Calculated properties

formula	space group	method	result
AgInTe2	C2/m	r²SCAN	unit cell volume (Z = 2) 217.8 Å³; volume per atom 27.23 Å³
Na₂TlAsO₄	I4̄2m	r²SCAN	unit cell volume 247.5 Å³; number of atoms in the cell 16; volume per atom 15.47 Å³
FrIrTeO₆	Imma	r²SCAN	cell volume V 530.3 Å³; number of atoms in the cell 36; volume per atom 14.73 Å³
MgZnSSe	P3m1	GGA-PBE	conventional cell volume 280.2 Å³; number of formula units Z 3
La2IrCu	P4/mmm	r²SCAN	unit cell volume (Z = 1) 95.24 Å³; volume per atom 23.81 Å³
MgPH	C2	r²SCAN+rVV10	volume of the conventional unit cell (Z = 4) 205.2 Å³
zinc-blende CdTe	F4̄3m	SevenNet-l3i5+D3(BJ) (machine-learned potential)	unit cell volume (Z = 4) 278.0 Å³
La₂Cu₂Al	Immm	r²SCAN	volume of the conventional unit cell 224.8 Å³; number of atoms in the cell 10
CdSn2CuO4	P4mm	optB88-vdW	unit-cell volume (8 atoms) 134.1 Å³; volume per atom 16.76 Å³
Sr3Hg2P4	C2/m	r²SCAN	unit cell volume 447.9 Å³; number of atoms in the cell 18
SiSSe	P3m1	r²SCAN+D3(BJ)	volume of the unit cell (3 atoms) 59.30 Å³; volume per atom 19.77 Å³
Pb3Sn2S3Te2	R3m	GGA-PBEsol	unit cell volume (hexagonal axes) 829.9 Å³; number of atoms in the cell 30